Formula  Space group  Case  Theory  Result
La2Co3  Cmce, No. 64  -  DFT-r2SCAN  CIELAB lightness 81; a* -1; CIELAB b* 1; C*ab 1
HI2  C2/m, No. 12  -  r2SCAN+rVV10  CIELAB lightness 47; a* 25; CIELAB b* 1; C*ab 25
CaCoGe  P4/nmm, No. 129  -  DFT-PBEsol  elastic stiffness coefficient c33 55.94 GPa; elastic stiffness coefficient c44 40.87 GPa; isotropic Poisson ratio (VRH) 0.243; isotropic aggregate VP 4.671 km/s; transverse sound velocity vt of the polycrystalline aggregate 2.722 km/s; Debye temperature from elastic constants 341.1 K
strontianite (strontium carbonate)  Pnma, No. 62  -  DFT-r2SCAN  elastic constant C11 77.2 GPa; elastic constant C12 34.6 GPa; elastic constant C13 45.2 GPa; elastic constant C22 156 GPa; elastic constant C23 56.7 GPa; elastic constant C33 109 GPa
ordered In0.125Ga0.375Al0.5N  P3m1, No. 156  -  DFT-HSE06  computed band-gap energy 2.62 eV
BaY2Te4  Cmcm, No. 63  T = 600 K  r2SCAN+rVV10  median MFP of heat-carrying phonons 3.6 nm; median speed of heat-carrying phonons 1.4 km/s; median phonon lifetime (heat-carrying modes) 2.8 ps
CsLiMnTe2  I-4m2  -  r2SCAN+rVV10  electron occupation of the 5p subshell per tellurium atom 5.1; normalized first moment of the occupied Te 5p projected density of states about the VBM -1.71 eV
Pt8Sn  I4/mmm, No. 139  -  DFT-r2SCAN  electric field gradient Vzz at Sn 0.43 ×10²¹ V/m²; EFG asymmetry parameter η at the Sn site 0.00